- orthorhombic RbK3Br4 in Cmmm, cell parameters taken from K3RbCl4: DFT-HSE06 theoretical smallest direct gap 5.821 eV
- tetragonal vanadium diantimonide in I4/mcm, under biaxial strain of -3% in the (110) plane: HISS theoretical bandgap energy 0.00 eV